Computed values

Crystal; Symmetry; System; Method; Remark; Result
trigonal Ca2Ga2Se2S3; P-3m1, No. 164; positive charge carriers (holes); r2SCAN+SOC; -; "600 K Seebeck coefficient when doped to 1e+18 carriers per cubic centimeter 633 μV K⁻¹; 600 K Seebeck coefficient when doped to 1e+19 carriers per cubic centimeter 435 μV K⁻¹; 600 K Seebeck coefficient when doped to 1e+20 carriers per cubic centimeter 244 μV K⁻¹; 600 K Seebeck coefficient when doped to 1e+21 carriers per cubic centimeter 71 μV K⁻¹"
orthorhombic Mn2(HPO3)F2; Pnma, No. 62; -; r2SCAN+U; -; "maximum phonon wavenumber 2547 cm-1; frequency of the highest longitudinal optical (LO) mode at the Γ point 2547 cm-1; mean vibrational frequency 490 cm-1; equivalent Debye temperature for the first phonon frequency moment 940 K; widest phononic band gap 1401 cm-1; E_ZPE 91.1 meV atom⁻¹"
tetragonal RuRh4Al5(001) slab; P4/mmm, No. 123; Al-terminated, with Ru beneath; r2SCAN; -; WF 2.87 eV
tetragonal BaNb7O9(001) with a hexagonal ruthenium(10-10) overlayer; -; -; r2SCAN+rVV10; -; "work of interfacial separation 2.50 J m⁻²; shortest distance across the interface 2.20 Å; ΔΦ (film relative to the substrate) 1.75 eV"
orthorhombic La2YSbP; Pmc21, No. 26; -; PBEsol; -; formation energy -1.15 eV atom⁻¹
tetragonal MnPt9Al2; P4/mmm, No. 123; -; r2SCAN+SOC; -; Mn orbital moment for magnetization along the a axis 0.020 μB
cubic VWMoRu; F-43m, No. 216; -; OFR2; -; "density of states within about 0.2 eV of the Fermi energy 0.942 states/eV per atom; average electron speed at the Fermi level 3.381 10⁵ m/s"
hexagonal SrCuAg; P-6m2, No. 187; -; r2SCAN; -; "avg. Bader vol. (Sr) 20.2 Å^3; avg. Bader vol. (Cu) 23.7 Å^3; avg. Bader vol. (Ag) 29.2 Å^3"
Li2InNiF8; Cmmm; at 9 GPa; PBEsol; -; average volume per atom 10.0 A^3/atom
Mg3Ag4Al2; C2/m; -; r2SCAN; -; average volume per atom 17.9 A^3/atom
orthorhombic Sc2Mn3Co; Cmcm, No. 63; -; r2SCAN; -; "net magnetization 0.30 T; Fermi-level spin polarization -15 %"
EuUI6; C2/c; (110) surface, ending in I over Eu; r2SCAN+rVV10; -; "sphere-integrated magnetisation of the outermost europium atoms 6.79 μB; sphere-integrated magnetisation of the outermost uranium atoms 2.37 μB"
cubic Y2O3; Ia-3; Hf on Y's site next to a vacancy of Y; r2SCAN; the host may rearrange around Hf_Y–v_Y(+1); metastable (0/+) CTL above the VBM 1.03 eV
orthorhombic Ba2YGaTe5; Cmc21, No. 36; Tm_Y defect, growth conditions giving the lowest defect formation energy; r2SCAN+rVV10 with HSE06 band edges; -; defect formation energy at mid-gap 0.07 eV
cubic scandium monosulfide (100)/orthorhombic silicon diselenide (010) Schottky contact; -; -; r2SCAN+rVV10 with HSE06 band edges; this method failed a lab check: a barrier's change between two metals on one substrate; "Ec − EF at the interface 0.25 eV; EF − Ev at the interface 2.40 eV"
tetragonal Ca2VO4; I-42d, No. 122; non-spin-polarized; PBEsol; -; energy difference E − EFM (reference initialized as FM) 195.5 meV per V atom
hexagonal iron iodate; P63, No. 173; -; r2SCAN; -; formation energy -0.54 eV atom⁻¹
tetragonal Cs2ThI2Br4; I4/mmm, No. 139; -; r2SCAN+rVV10; -; "number of electrons in occupied 5p states per Cs atom 6.0; band center ε_5p − E_VBM of occupied Cs states -7.08 eV; number of electrons in occupied 6d states per Th atom 2.2; number of electrons in occupied 5f states per Th atom 0.7; band center ε_5f − E_VBM of occupied Th states -0.93 eV; number of electrons in occupied 5p states per I atom 5.4"
monoclinic potassium tetratitanate; C2/m, No. 12; temperature: 300; Boltzmann equation in r2SCAN+U; -; "average κ_lat (r2SCAN+U, 300 K) 2.45 W m⁻¹ K⁻¹; lattice thermal conductivity along the least conductive direction at 300 K (BTE, r2SCAN+U) 1.14 W m⁻¹ K⁻¹; κL,max/κL,min at 300 K from the r²SCAN+U phonon BTE 3.52; mean relative phonon linewidth at 300 K (BTE, r2SCAN+U) 2.80 %; κC/(κP + κC) at T = 300 K (r2SCAN+U phonon BTE) 24.00 %"
rhombohedral Hf2Ru3Sb2; R3m, No. 160; at T = 300 K; r2SCAN; -; "median MFP of heat-carrying phonons 42 nm; median group velocity vg of the heat carriers 2.6 km s⁻¹; κ-weighted median phonon relaxation time 16 ps"
CaVNiP2; I-4m2; -; r2SCAN; -; "nearest-neighbour Ni–P distance 2.30 Å; nearest-neighbour V–P distance 2.30 Å; nearest-neighbour Ca–P distance 3.13 Å"
monoclinic SnPt3S3Se5; Pm, No. 6; -; HSE06+D3(BJ); -; calculated bandgap energy 0.82 eV
orthorhombic indium monosulfide; Pnnm, No. 58; -; r2SCAN; -; "magnitude of e²qQ/h at the S site 10.7 MHz; highest nuclear quadrupole resonance frequency of sulfur 5.52 MHz"
tetragonal Ni8In; I4/mmm, No. 139; in the ferromagnetic phase; MS-B86bl; -; magnetic moment 0.47 Bohr magnetons per atom
InGa2BNP3; P1; -; r2SCAN; -; me* 0.26 m₀
rhombohedral CsTlSc2Br8; R-3, No. 148; -; r2SCAN+rVV10; -; calculated smallest same-k valence-to-conduction gap with SOC 3.89 eV
tetragonal TbCuAs2; P4/nmm, No. 129; -; r2SCAN; -; "λ at the reflectance dip 480 nm; reflectance at the dip minimum 38 %"
tetragonal TiFeCo2Ir2Al2; P-4m2, No. 115; -; r2SCAN; -; "nearest-neighbour Co–Al distance 2.53 Å; nearest-neighbour Fe–Co distance 2.53 Å; nearest-neighbour Fe–Ir distance 2.57 Å; nearest-neighbour Ir–Al distance 2.57 Å; nearest-neighbour Ti–Ir distance 2.57 Å"
tetragonal AlV2O4; I41/amd, No. 141; -; r2SCAN+U; -; "transport spin polarization for the optimal current direction 89 %; largest altermagnetic band splitting 0.98 eV; average altermagnetic (AM) splitting of opposite-spin bands 0.095 eV"
Ca2PtGa2; C2/m; -; r2SCAN; -; stiffness coefficient c46 8.0 GPa
tetragonal ZrMoN; P4/nmm, No. 129; -; r2SCAN; -; "superconducting gap variation over the Fermi surface (r2SCAN) 75 %; coherence length ξ of the defect-free superconductor calculated with the r2SCAN functional 329 nm; r2SCAN London penetration depth λL in the clean limit 48 nm; twice the first moment of the Eliashberg function α²F(ω) in r2SCAN 613 meV²; Allen-Dynes logarithmic average frequency ωln calculated with the r2SCAN functional 28.2 meV; depairing critical current density in the clean limit 13.4 MA/cm²"
SrFe2OS2; Pmmn; -; r2SCAN; -; "number of electrons in occupied 3d states per Fe atom 6.4; band center ε_3d − E_VBM of occupied Fe states -3.45 eV; number of electrons in occupied 2p states per O atom 5.2; band center ε_2p − E_VBM of occupied O states -4.98 eV; number of electrons in occupied 3p states per S atom 5.1; band center ε_3p − E_VBM of occupied S states -4.29 eV"